First-principles data

1. MgAl2TiO6 in R3, Li on Mg's site: r2SCAN with HSE06 band edges (remark: further charges may be stable) zero-phonon line for electron capture in charge state 0 3.99 eV, E<sub>rel</sub> (e⁻ capture at q = 0) 1.22 eV, ⟨ħω⟩ (e⁻ capture, initial q = 0) 73 meV, lower limit of the Huang-Rhys parameter for electron capture at q = 0 16.7, classical electron capture barrier ΔE<sub>b</sub> (initial charge 0) 1.57 eV, PL peak position for radiative electron capture by the 0 charge state 2.77 eV
2. MgAl<sub>2</sub>SiN<sub>4</sub> in I-42m, V<sub>Mg</sub>: r2SCAN with HSE06 band edges (remark: further charges may be stable) zero-phonon line for electron capture in charge state -1 1.94 eV, E<sub>rel</sub> (e⁻ capture at q = -1) 0.74 eV, ⟨ħω⟩ (e⁻ capture, initial q = -1) 82 meV, lower limit of the Huang-Rhys parameter for electron capture at q = -1 9.0, classical electron capture barrier ΔE<sub>b</sub> (initial charge -1) 0.49 eV, PL peak position for radiative electron capture by the -1 charge state 1.20 eV
3. Ga<sub>2</sub>GeO<sub>5</sub> in Cmcm, Mg<sub>Ga</sub>: r2SCAN with HSE06 band edges (remark: further charges may be stable) zero-phonon line for electron capture in charge state 0 3.16 eV, E<sub>rel</sub> (e⁻ capture at q = 0) 1.43 eV, ⟨ħω⟩ (e⁻ capture, initial q = 0) 56 meV, lower limit of the Huang-Rhys parameter for electron capture at q = 0 25.4, classical electron capture barrier ΔE<sub>b</sub> (initial charge 0) 0.53 eV, PL peak position for radiative electron capture by the 0 charge state 1.73 eV
4. Al2GeO4F2 in Pnma, Sb on Ge's site: r2SCAN with HSE06 band edges ZPL energy for hole capture by the 0 charge state 4.19 eV, Franck-Condon shift d<sub>FC</sub> for capture of a hole by a center of charge 0 1.24 eV, mean phonon energy ħω for hole capture at q = 0 90 meV, lower bound to the Huang-Rhys S factor for hole capture at a centre in charge state 0 13.8, luminescence peak if a centre of charge 0 captures a hole radiatively 2.95 eV
5. HgCd<sub>2</sub>O<sub>3</sub> in R-3m, V<sub>Hg</sub>: r2SCAN with HSE06 band edges (remark: further charges may be stable) zero-phonon line for electron capture in charge state +2 0.97 eV, classical electron capture barrier ΔE<sub>b</sub> (initial charge +2) 0.04 eV
6. LaAsO<sub>4</sub> in I4<sub>1</sub>/a, As<sub>i</sub>: r2SCAN with HSE06 band edges zero-phonon line for electron capture in charge state +4 5.05 eV, E<sub>rel</sub> (e⁻ capture at q = +4) 1.31 eV, ⟨ħω⟩ (e⁻ capture, initial q = +4) 65 meV, lower limit of the Huang-Rhys parameter for electron capture at q = +4 20.2, classical electron capture barrier ΔE<sub>b</sub> (initial charge +4) 2.66 eV, PL peak position for radiative electron capture by the +4 charge state 3.74 eV
7. Ba<sub>2</sub>ScO<sub>3</sub>F in I4mm, Cr<sub>Sc</sub>: r2SCAN with HSE06 band edges zero-phonon line for electron capture in charge state +1 2.94 eV, E<sub>rel</sub> (e⁻ capture at q = +1) 1.31 eV, ⟨ħω⟩ (e⁻ capture, initial q = +1) 69 meV, lower limit of the Huang-Rhys parameter for electron capture at q = +1 18.9, classical electron capture barrier ΔE<sub>b</sub> (initial charge +1) 0.51 eV, PL peak position for radiative electron capture by the +1 charge state 1.63 eV
8. CuZn2AlS4 in I-42m, Dy on Cu's site: r2SCAN with HSE06 band edges (remark: further charges may be stable) ZPL energy for hole capture by the 0 charge state 2.19 eV, Franck-Condon shift d<sub>FC</sub> for capture of a hole by a center of charge 0 0.92 eV, mean phonon energy ħω for hole capture at q = 0 26 meV, classical barrier height E<sub>b</sub> for nonradiative h⁺ capture at q = 0 0.44 eV, luminescence peak if a centre of charge 0 captures a hole radiatively 1.27 eV, luminescence band width at room temperature for capture of a hole by the defect with charge 0 0.53 eV
9. rhombohedral BaTiO<sub>3</sub>, Cu<sub>Ti</sub>: r2SCAN with HSE06 band edges (remark: further charges may be stable) zero-phonon line for electron capture in charge state -1 2.38 eV, E<sub>rel</sub> (e⁻ capture at q = -1) 0.75 eV, ⟨ħω⟩ (e⁻ capture, initial q = -1) 73 meV, lower limit of the Huang-Rhys parameter for electron capture at q = -1 10.2, classical electron capture barrier ΔE<sub>b</sub> (initial charge -1) 0.89 eV, PL peak position for radiative electron capture by the -1 charge state 1.63 eV
10. ZnGa<sub>2</sub>S<sub>4</sub> in P-42m, V<sub>S</sub>: r2SCAN with HSE06 band edges zero-phonon line for electron capture in charge state +2 1.66 eV, E<sub>rel</sub> (e⁻ capture at q = +2) 0.94 eV, ⟨ħω⟩ (e⁻ capture, initial q = +2) 16 meV, lower limit of the Huang-Rhys parameter for electron capture at q = +2 59.1, classical electron capture barrier ΔE<sub>b</sub> (initial charge +2) 0.14 eV, PL peak position for radiative electron capture by the +2 charge state 0.72 eV
11. Y<sub>2</sub>ZnS<sub>4</sub> in Pnma, Li<sub>Zn</sub>: r2SCAN with HSE06 band edges (remark: further charges may be stable) zero-phonon line for electron capture in charge state 0 2.95 eV, E<sub>rel</sub> (e⁻ capture at q = 0) 0.59 eV, ⟨ħω⟩ (e⁻ capture, initial q = 0) 29 meV, lower limit of the Huang-Rhys parameter for electron capture at q = 0 20.7, classical electron capture barrier ΔE<sub>b</sub> (initial charge 0) 2.34 eV, PL peak position for radiative electron capture by the 0 charge state 2.35 eV
12. Sr5V3O12F in P63/m, O on F's site: r2SCAN with HSE06 band edges zero-phonon line for electron capture in charge state 0 2.87 eV, E<sub>rel</sub> (e⁻ capture at q = 0) 1.27 eV, ⟨ħω⟩ (e⁻ capture, initial q = 0) 35 meV, lower limit of the Huang-Rhys parameter for electron capture at q = 0 36.7, PL peak position for radiative electron capture by the 0 charge state 1.59 eV
13. Bi<sub>3</sub>Ga<sub>5</sub>O<sub>12</sub> in Ia-3d, vanadium atom occupying a Ga lattice site, Wyckoff position 24d at (0.38, 0, 0.25): r2SCAN with HSE06 band edges (remark: further charges may be stable) ZPL energy for hole capture by the +1 charge state 2.41 eV, Franck-Condon shift d<sub>FC</sub> for capture of a hole by a center of charge +1 1.03 eV, mean phonon energy ħω for hole capture at q = +1 78 meV, lower bound to the Huang-Rhys S factor for hole capture at a centre in charge state +1 13.2, luminescence peak if a centre of charge +1 captures a hole radiatively 1.38 eV
14. Cs<sub>2</sub>PtC<sub>2</sub> in P-3m1, Al<sub>C</sub>: r2SCAN with HSE06 band edges ZPL energy for hole capture by the -1 charge state 1.33 eV, Franck-Condon shift d<sub>FC</sub> for capture of a hole by a center of charge -1 0.35 eV, mean phonon energy ħω for hole capture at q = -1 22 meV, lower bound to the Huang-Rhys S factor for hole capture at a centre in charge state -1 15.9, classical barrier height E<sub>b</sub> for nonradiative h⁺ capture at q = -1 0.70 eV, luminescence peak if a centre of charge -1 captures a hole radiatively 0.98 eV
15. rutile MgF<sub>2</sub>, Cl<sub>F</sub>: r2SCAN with HSE06 band edges zero-phonon line for electron capture in charge state +1 7.79 eV, E<sub>rel</sub> (e⁻ capture at q = +1) 1.51 eV, ⟨ħω⟩ (e⁻ capture, initial q = +1) 58 meV, lower limit of the Huang-Rhys parameter for electron capture at q = +1 26.1, classical electron capture barrier ΔE<sub>b</sub> (initial charge +1) 6.55 eV, PL peak position for radiative electron capture by the +1 charge state 6.29 eV
16. monoclinic HfO<sub>2</sub>, O<sub>i</sub>: r2SCAN with HSE06 band edges zero-phonon line for electron capture in charge state 0 3.09 eV, classical electron capture barrier ΔE<sub>b</sub> (initial charge 0) 0.00 eV